Simulation summary

YZrSn<sub>4</sub> intermetallic (F-43m, cubic)
functional: SOGGA11
cell volume V: 652.6 Å³
number of formula units Z: 4